DFT results

Formula & Symmetry & Case & Functional & Remark & Result \\
\hline
hexagonal lanthanum(III) oxide & P-3m1, trigonal & oxygen vacancy & HSE06 & shallow levels aren't counted & highest stable charge state 2 e; min. stable charge state -2 e \\
Te4Sb3AsCl4 & Cm & - & rVV10 & - & calculated density 4.795 g/cc; mean nearest-neighbour distance 2.850 angstrom; a 12.64 angstrom; length of lattice vector b 8.356 angstrom; cell parameter along the c axis 9.409 angstrom; angle β between the conventional lattice vectors a and c 130.4 ° \\
hexagonal ScZr & P-6m2, hexagonal & - & r2SCAN & - & calculated density 4.72 g/cc; formation energy with respect to competing phases 37 meV atom⁻¹; cohesive energy per atom 4.83 eV/atom; density of states at the Fermi energy 1.26 per eV per atom \\
tetragonal GaAl$_{2}$N$_{3}$ & I4/mmm, tetragonal & (001) biaxial strain, ε = -2.4% & r2SCAN & - & min. optical phonon freq. at Γ (imag. as negative) 224.0 cm-1; orientation-averaged phonon thermal conductivity at 300 K 34.66 W/m-K; lattice thermal conductivity κ$_{⊥}$ (normal to c) at 300 K 39.94 W/m-K; isotopically pure lattice thermal conductivity κ$_{pure}$ at 300 K, averaged over x, y and z 34.98 W/m-K \\
MnPd2O6 & P-31m & - & r2SCAN+rVV10 & without LO-TO splitting & maximum zone-center phonon frequency (no LO-TO splitting) 599 cm-1 \\
Sc2Se3 & P-1 & - & r2SCAN & - & formation enthalpy -1.96 eV/atom \\
monoclinic La$_{2}$WO$_{6}$ & C2/c, monoclinic & - & r2SCAN & - & C$_{44}$ 50.2 GPa; C$_{55}$ 58.3 GPa; C$_{66}$ 37.6 GPa; C$_{15}$ 7.4 GPa; C$_{25}$ 7.1 GPa; C$_{35}$ 8.9 GPa \\
tetragonal Pd$_{2}$AuGa$_{2}$ & P4/mbm, tetragonal & - & r2SCAN & - & cell volume per atom 15.4 Å^3/atom \\
MgCdTeSe & I212121 & holes & r2SCAN with spin–orbit coupling & - & max. power factor/τ (T = 300 K) 11 ×10¹⁰ W/(m K² s); max. power factor/τ (T = 600 K) 34 ×10¹⁰ W/(m K² s); max. power factor/τ (T = 900 K) 52 ×10¹⁰ W/(m K² s) \\
Y4Rh4Ga & C2/m & - & r2SCAN & - & shortest Rh–Ga bond length 2.50 angstrom; first-neighbor distance r(Rh–Rh) 2.70 angstrom; shortest Y–Rh bond length 2.84 angstrom \\
monoclinic PdF$_{5}$ & C2/c, monoclinic & - & LDA & - & near-Fermi-level density of states (DOS, window half-width ≈ 0.4 eV) 0.898 states/eV per atom \\
orthorhombic Ra$_{2}$Sc$_{2}$O$_{5}$ & Pbam, orthorhombic & - & r2SCAN & - & high-frequency dielectric constant ε$_{∞}$ (r2SCAN) 4.14 \\
monoclinic Tl$_{3}$ErBi$_{2}$S$_{6}$ & C2/m, monoclinic & - & HSE06 & 4f levels left out & calculated band gap 1.49 eV \\
monoclinic K$_{2}$Na$_{2}$Eu$_{4}$Nb$_{2}$O$_{13}$ & C2/c, monoclinic & - & r2SCAN & - & magnetization M 1.04 μB/atom \\
triclinic Ga$_{27}$As$_{26}$N & P1, triclinic & substitutional silicon impurity at the gallium site, 1a site, fractional coordinates 0.26, 0.52, 0.93, growth limit where the defect forms most readily & r2SCAN with HSE06 band edges & - & formation energy in the +1 charge state with the Fermi level at the valence band maximum 1.52 eV; formation energy in the 0 charge state with the Fermi level at the valence band maximum 2.58 eV \\
tetragonal Hf$_{2}$Co$_{2}$Ir & P4/mbm, tetragonal & - & r2SCAN & - & magnitude of C$_{Q}$(Co) 32.0 MHz; highest nuclear quadrupole resonance frequency of cobalt 6.54 MHz \\